Simulation summary

Within r2SCAN+rVV10, GaSiAsO5 (P21/c) is found to have a cell volume V (Z = 4) of 448.0 Å³ and a volume per atom of 14.00 Å³. Hf5ZrC2N4 (C2/m) was studied in PBE, where its cell volume V equals 289.2 Å³ and its number of formula units Z equals 2. AlCuCoTa (F-43m) was studied in r2SCAN, where its cell volume V (Z = 4) equals 212.6 Å³. wurtzite InAs (P63mc) was studied in GFN1-xTB (tight binding), where its cell volume V (4 atoms) equals 112.4 Å³. Within BEEF-vdW, PtWS3Te (P3m1) is found to have a cell volume V of 135.5 Å³, a number of formula units Z of 1 and a volume per atom of 22.59 Å³. AuZnAl4 (P4/mmm) was studied in r2SCAN, where its cell volume V equals 105.9 Å³, its number of formula units Z equals 1 and its volume per atom equals 17.65 Å³. Within HSE03, Nb6Al2MgC3 (Cm) is found to have a cell volume V (Z = 2) of 354.6 Å³. MnAuAg (I4mm) was studied in PBEsol, where its cell volume V (Z = 2) equals 95.59 Å³. Within r2SCAN, AlRuW (I4mm) is found to have a cell volume V of 85.37 Å³, a number of atoms in the cell of 6 and a volume per atom of 14.23 Å³. TiPbO4 (Cmmm) was studied in HSE06, where its cell volume V equals 143.9 Å³ and its number of atoms in the cell equals 12. Within r2SCAN, NaBiTe2 (I41/amd) is found to have a cell volume V of 519.3 Å³, a number of formula units Z of 4 and a volume per atom of 32.46 Å³. TaNbC2 (R-3m) was studied in r2SCAN+rVV10, where its cell volume V (hexagonal axes, 12 atoms) equals 133.6 Å³ and its volume per atom equals 11.13 Å³.